Simulation summary

cubic Ti6PtBi (Pm-3)
functional: DFT-r2SCAN
formation enthalpy: -0.4 eV per atom

monoclinic LiUCl6 (C2)
functional: r2SCAN+rVV10 shifted to the HSE06 gap
index of refraction at 589 nm along a principal axis tilted 6° from a: 1.86
index of refraction along b at a wavelength of 589 nm: 1.88
refractive index at 589 nm nearly normal to the ab plane: 1.89

tetragonal NaCuO (I4/mmm), neutral Na vacancy, sodium-rich environment
functional: DFT-r2SCAN
defect formation enthalpy ΔHf: 2.9 eV

trigonal InSnSb (P3m1)
functional: r2SCAN+rVV10
ρ: 5.63 g/cm3
signed distance to the hull of all other phases (positive above): 19 meV per atom
E_coh: 3.06 eV per atom
DOS at EF: 0.00 per eV per atom

tetragonal Fe2CoAuN (P4/mmm)
functional: r2SCAN + SOC
spin magnetization: 1.44 T

triclinic CaSi2B2O8 (P-1), conduction electrons
functional: r2SCAN + SOC
S at carrier concentration 1e+18 cm⁻³ and T = 300 K: -493 μV/K
S at carrier concentration 1e+19 cm⁻³ and T = 300 K: -298 μV/K
S at carrier concentration 1e+20 cm⁻³ and T = 300 K: -130 μV/K
S at carrier concentration 1e+21 cm⁻³ and T = 300 K: -47 μV/K

Pb5Zr4TiO15 (Cm), Yb on Pb's site, site 2a at -0.0 0 0.41, in the growth that favours it most
functional: r2SCAN with HSE06 band edges
charge-state +1 formation energy (EF at the VB maximum): -1.15 eV
charge-state 0 formation energy (EF at the VB maximum): 1.31 eV
charge-state -1 formation energy (EF at the VB maximum): 4.88 eV
charge-state -2 formation energy (EF at the VB maximum): 8.59 eV

CaCdSiO4 (Pnma)
functional: DFT-r2SCAN
electron effective mass: 0.45 mₑ

rhombohedral MgVO3 (R-3)
functional: DFT-HSE06
max. atomic moment: 0.74 Bohr magnetons
saturation magnetisation μ_0M_s: 0.00 T
lowest energy among non-FM spin configurations, referenced to FM: -10 meV per magnetic atom

PON (I212121), electrons
functional: r2SCAN + SOC
S at carrier concentration 1e+18 cm⁻³ and T = 600 K: -621 μV/K
S at carrier concentration 1e+19 cm⁻³ and T = 600 K: -425 μV/K
S at carrier concentration 1e+20 cm⁻³ and T = 600 K: -244 μV/K
S at carrier concentration 1e+21 cm⁻³ and T = 600 K: -106 μV/K

monoclinic Na15Sn4IO18F2 (P2), start: HSE06
functional: derived from G₀W₀@HSE06
one-shot GW bandgap correction ΔEg on top of HSE06: 1.59 eV

orthorhombic Sc4P3S (Cmmm)
functional: r2SCAN+rVV10
magnetization M: 0.0 μB per atom